First-principles data

I4/mmm In(001) on Pm-3m VRh3(100), fit 2 by r²SCAN+rVV10 -> work of separation 3.25 J/m², shortest distance across 2.66 Å, contact potential -0.587 eV